Computed values

Al5CoTe3O18 (P42nm) by DFT-r2SCAN => net moment per formula unit 0.00 μB
Na5HfAs3 (P21/c) by DFT-r2SCAN => total magnetic moment 0.00 μB per formula unit
Mo3AlO6 (R-3) by r²SCAN+U => magnetic moment per formula unit 0.00 μB
PbGaNi2Fe4 (P-4m2) by DFT-PBEsol (remark: another spin order may be lower) => net moment 9.53 μB/formula unit
hexagonal perovskite cesium cadmium trichloride by r²SCAN+rVV10 => total magnetic moment 0.00 μB per formula unit
InBa2O3Br (P4/nmm) by r²SCAN+rVV10 => total moment μ_tot 0.00 μB per formula unit
PbTl2Te2 (Cm) by r²SCAN+rVV10 => total magnetic moment per formula unit 0.00 μB
PtRhFe (I4mm) by v2-sregTM (remark: not the ground state) => magnetic moment 3.30 μB per formula unit
TlFe3Te3 (P63/m) by DFT (LDA) => total spin moment 6.19 μB per formula unit
FePt2Ni9 (P4/mmm) by DFT-PBE => total magnetic moment 9.51 μB per formula unit
Ta2V2WFe (P4mm) by DFT-PBEsol => total magnetic moment 0.23 μB/formula unit
ZnNa2S2 (Ibam) by r²SCAN+rVV10 => net moment 0.00 μB/formula unit